Computed values

Q: What does r2SCAN with HSE06 band edges give for N incorporated on the O sublattice (NO) in Zn3MgO4 (Cm) (2a position (0.31, 0, 0.3), optimal growth conditions for forming this defect)?
A: The formation energy with Fermi level at valence band top (charge +2) is 2.06 eV, the formation energy with Fermi level at valence band top (charge +1) is 1.50 eV, the formation energy with Fermi level at valence band top (charge 0) is 2.39 eV and the formation energy with Fermi level at valence band top (charge -1) is 4.22 eV.

Task: estimate the r2SCAN with HSE06 band edges result for a vacancy on the Nd sublattice (VNd) in Mo2NdRbO8 (Pbcn) (growth conditions most conducive to defect formation) (remark: further charges may be stable).
Answer: formation energy with Fermi level at valence band top (charge +1) 4.29 eV, formation energy with Fermi level at valence band top (charge 0) 5.12 eV, formation energy with Fermi level at valence band top (charge -1) 7.35 eV, formation energy with Fermi level at valence band top (charge -2) 9.86 eV and formation energy with Fermi level at valence band top (charge -3) 12.40 eV

Task: estimate the r2SCAN with HSE06 band edges result for Nd vacancy in NaNdTiO4 (P4/nmm) (in the growth that favours it most) (remark: The perfect crystal gains by a distortion that a defect or a carrier set off in another calculation, so it is probably unstable at 0 K, and these numbers are for the undistorted form).
Answer: formation energy with Fermi level at valence band top (charge +3) 4.09 eV, formation energy with Fermi level at valence band top (charge +2) 4.22 eV, formation energy with Fermi level at valence band top (charge 0) 5.29 eV, formation energy with Fermi level at valence band top (charge -2) 8.76 eV and formation energy with Fermi level at valence band top (charge -3) 9.19 eV

Task: estimate the r2SCAN with HSE06 band edges result for a Ga antisite on the Cu site (GaCu) in delafossite copper gallium oxide (growth conditions most conducive to defect formation) (remark: further charges may be stable).
Answer: formation energy with Fermi level at valence band top (charge +2) 1.21 eV, formation energy with Fermi level at valence band top (charge +1) 1.83 eV and formation energy with Fermi level at valence band top (charge 0) 3.13 eV

Task: estimate the r2SCAN with HSE06 band edges result for Ca incorporated on the La sublattice (CaLa) in hexagonal lanthanum oxide (P-3m1) (growth conditions most conducive to defect formation) (remark: further charges may be stable).
Answer: formation energy with Fermi level at valence band top (charge -1) 2.51 eV

Q: What does r2SCAN with HSE06 band edges give for a native Y interstitial (Y_i) in Y2Ba2O5 (C2/m) (growth conditions most conducive to defect formation) (remark: further charges may be stable)?
A: The formation energy with Fermi level at valence band top (charge +3) is -6.78 eV.

Q: What does r2SCAN+rVV10 with HSE06 band edges give for a Sb antisite on the Te site (SbTe) in Ga4GeSb2Te (I-42m) (growth conditions most conducive to defect formation)?
A: The formation energy with Fermi level at valence band top (charge 0) is 0.26 eV and the formation energy with Fermi level at valence band top (charge -1) is 0.27 eV.

Task: estimate the r2SCAN with HSE06 band edges result for interstitial H (H_i) in AlRhFeTi (F-43m) (growth conditions most conducive to defect formation).
Answer: formation energy with Fermi level at valence band top (charge +1) 0.92 eV and formation energy with Fermi level at valence band top (charge 0) 2.21 eV

Q: What does r2SCAN with HSE06 band edges give for Fe on Zn's site in BaZn(BO3)F (P-6) (in the growth that favours it most)?
A: The formation energy with Fermi level at valence band top (charge +1) is -2.46 eV, the formation energy with Fermi level at valence band top (charge 0) is 0.55 eV and the formation energy with Fermi level at valence band top (charge -1) is 6.07 eV.

Q: What does r2SCAN with HSE06 band edges give for W vacancy in Mg3WN4 (Pmn21) (in the growth that favours it most) (remark: further charges may be stable)?
A: The formation energy with Fermi level at valence band top (charge -2) is 14.59 eV, the formation energy with Fermi level at valence band top (charge -3) is 19.20 eV, the formation energy with Fermi level at valence band top (charge -4) is 23.29 eV, the formation energy with Fermi level at valence band top (charge -5) is 27.79 eV and the formation energy with Fermi level at valence band top (charge -6) is 33.13 eV.

Task: estimate the r2SCAN+rVV10 with HSE06 band edges result for a native Se interstitial (Se_i) in VAg3Se3S (R3m) (growth conditions most conducive to defect formation).
Answer: formation energy with Fermi level at valence band top (charge +2) 1.50 eV and formation energy with Fermi level at valence band top (charge +1) 1.35 eV

Q: What does r2SCAN with HSE06 band edges give for interstitial Ag in Rb2Ag4S3 (C2/m) (in the growth that favours it most) (remark: further charges may be stable)?
A: The formation energy with Fermi level at valence band top (charge +1) is 0.55 eV.

Task: estimate the r2SCAN+rVV10 with HSE06 band edges result for N incorporated on the S sublattice (NS) in molybdenum sulfide selenide (P-6m2) (growth conditions most conducive to defect formation) (remark: further charges may be stable).
Answer: formation energy with Fermi level at valence band top (charge -1) 1.89 eV

Task: estimate the r2SCAN with HSE06 band edges result for a native Sr interstitial (Sr_i) in Sr3GeO5 (P4/ncc) (growth conditions most conducive to defect formation) (remark: further charges may be stable).
Answer: formation energy with Fermi level at valence band top (charge +1) 2.78 eV and formation energy with Fermi level at valence band top (charge 0) 5.77 eV

Q: What does r2SCAN+rVV10 with HSE06 band edges give for O incorporated on the Bi sublattice (OBi) in BiMgBaF (P4/nmm) (growth conditions most conducive to defect formation)?
A: The formation energy with Fermi level at valence band top (charge +1) is 1.10 eV, the formation energy with Fermi level at valence band top (charge 0) is 2.36 eV and the formation energy with Fermi level at valence band top (charge -1) is 3.96 eV.

Task: estimate the r2SCAN+rVV10 with HSE06 band edges result for Zr incorporated on the Dy sublattice (ZrDy) in DyNaSe2 (R-3m) (growth conditions most conducive to defect formation) (remark: further charges may be stable).
Answer: formation energy with Fermi level at valence band top (charge +1) -1.62 eV, formation energy with Fermi level at valence band top (charge 0) 0.30 eV and formation energy with Fermi level at valence band top (charge -1) 2.97 eV

Q: What does r2SCAN+rVV10 with HSE06 band edges give for a vacancy on the In sublattice (VIn) in InAsSe3 (Cmc21) (growth conditions most conducive to defect formation) (remark: further charges may be stable)?
A: The formation energy with Fermi level at valence band top (charge +3) is 0.69 eV, the formation energy with Fermi level at valence band top (charge +1) is 0.85 eV, the formation energy with Fermi level at valence band top (charge -1) is 1.95 eV and the formation energy with Fermi level at valence band top (charge -3) is 2.43 eV.

Q: What does r2SCAN+rVV10 with HSE06 band edges give for O on Sb's site in In3AlSb4 (P-43m) (in the growth that favours it most)?
A: The formation energy with Fermi level at valence band top (charge +1) is 3.88 eV, the formation energy with Fermi level at valence band top (charge 0) is 4.31 eV, the formation energy with Fermi level at valence band top (charge -1) is 4.38 eV, the formation energy with Fermi level at valence band top (charge -2) is 5.58 eV and the formation energy with Fermi level at valence band top (charge -3) is 6.85 eV.

Task: estimate the r2SCAN+rVV10 with HSE06 band edges result for S incorporated on the Cl sublattice (SCl) in Tb2SiCl2 (P-3m1) (growth conditions most conducive to defect formation).
Answer: formation energy with Fermi level at valence band top (charge 0) 1.90 eV and formation energy with Fermi level at valence band top (charge -1) 1.93 eV

Q: What does r2SCAN+rVV10 with HSE06 band edges give for O incorporated on the F sublattice (OF) in SrSbS2F (P-1) (most favourable growth environment for this defect, position 2i, (x, y, z) = (0.5, 0.25, 1.0))?
A: The formation energy with Fermi level at valence band top (charge +3) is 1.13 eV, the formation energy with Fermi level at valence band top (charge +1) is 0.53 eV and the formation energy with Fermi level at valence band top (charge -1) is 2.86 eV.

Q: What does r2SCAN with HSE06 band edges give for Zn vacancy in ZnSnAsP (I212121) (in the growth that favours it most) (remark: further charges may be stable)?
A: The formation energy with Fermi level at valence band top (charge +1) is 1.80 eV, the formation energy with Fermi level at valence band top (charge 0) is 2.04 eV and the formation energy with Fermi level at valence band top (charge -2) is 2.79 eV.

Task: estimate the r2SCAN with HSE06 band edges result for interstitial H (H_i) in zinc oxide (P63mc) (growth conditions most conducive to defect formation).
Answer: formation energy with Fermi level at valence band top (charge 0) 1.75 eV

Task: estimate the r2SCAN with HSE06 band edges result for Al incorporated on the Zr sublattice (AlZr) in ZrCu2Na2S4 (C2/m) (growth conditions most conducive to defect formation).
Answer: formation energy with Fermi level at valence band top (charge 0) 1.30 eV and formation energy with Fermi level at valence band top (charge -1) 1.36 eV

Q: What does r2SCAN with HSE06 band edges give for Mg incorporated on the Ho sublattice (MgHo) in CsK2HoP2O8 (P-3m1) (growth conditions most conducive to defect formation) (remark: further charges may be stable)?
A: The formation energy with Fermi level at valence band top (charge -1) is 2.59 eV.

Task: estimate the r2SCAN+rVV10 with HSE06 band edges result for a S antisite on the Te site (STe) in tetradymite Bi2Te2S (growth conditions most conducive to defect formation).
Answer: formation energy with Fermi level at valence band top (charge 0) 0.18 eV

Task: estimate the r2SCAN with HSE06 band edges result for Co incorporated on the Ga sublattice (CoGa) in Ga2Na8O7 (P21/c) (4e position (0.19, 0.72, 0.15), grown under conditions most conducive to this defect).
Answer: formation energy with Fermi level at valence band top (charge +2) -1.83 eV, formation energy with Fermi level at valence band top (charge +1) -1.83 eV and formation energy with Fermi level at valence band top (charge -1) 3.44 eV

Q: What does r2SCAN with HSE06 band edges give for K incorporated on the Ba sublattice (KBa) in Ba8Al10O41B12 (P-1) (most favourable growth environment for this defect, position 2i, (x, y, z) = (0.28, 0.45, 0.86)) (remark: further charges may be stable)?
A: The formation energy with Fermi level at valence band top (charge 0) is 1.10 eV and the formation energy with Fermi level at valence band top (charge -1) is 2.96 eV.

Q: What does r2SCAN with HSE06 band edges give for Fe incorporated on the Ti sublattice (FeTi) in Ti3Ba4O10 (Fmm2) (8c position, (x, y, z) = (0, 0.14, 0.49), growth chemical potentials minimizing the defect's E_form)?
A: The formation energy with Fermi level at valence band top (charge -2) is 5.13 eV.

Task: estimate the r2SCAN with HSE06 band edges result for Mg incorporated on the Y sublattice (MgY) in YLa3O6 (R-3) (3a position (0, 0, 0), optimal growth conditions for forming this defect).
Answer: formation energy with Fermi level at valence band top (charge +1) 1.23 eV, formation energy with Fermi level at valence band top (charge 0) 1.97 eV and formation energy with Fermi level at valence band top (charge -1) 3.03 eV

Task: estimate the r2SCAN with HSE06 band edges result for a native Si interstitial (Si_i) in La4SiO8 (Pnma) (growth conditions most conducive to defect formation) (remark: further charges may be stable).
Answer: formation energy with Fermi level at valence band top (charge +4) -10.29 eV, formation energy with Fermi level at valence band top (charge +3) -6.59 eV, formation energy with Fermi level at valence band top (charge +2) -3.93 eV and formation energy with Fermi level at valence band top (charge 0) 3.86 eV

Task: estimate the r2SCAN+rVV10 with HSE06 band edges result for F incorporated on the Te sublattice (FTe) in InBiTe2 (R3m) (3a position (0, 0, 0.59), optimal growth conditions for forming this defect) (remark: The perfect crystal gains by a distortion that a defect or a carrier set off in another calculation, so it is probably unstable at 0 K, and these numbers are for the undistorted form).
Answer: formation energy with Fermi level at valence band top (charge +1) 0.95 eV, formation energy with Fermi level at valence band top (charge 0) 0.72 eV and formation energy with Fermi level at valence band top (charge -1) 0.72 eV

Q: What does r2SCAN with HSE06 band edges give for Mg incorporated on the Li sublattice (MgLi) in WLi4O5 (P-1) (1a position (0, 0, 0), optimal growth conditions for forming this defect) (remark: further charges may be stable)?
A: The formation energy with Fermi level at valence band top (charge +1) is -3.66 eV and the formation energy with Fermi level at valence band top (charge 0) is 0.30 eV.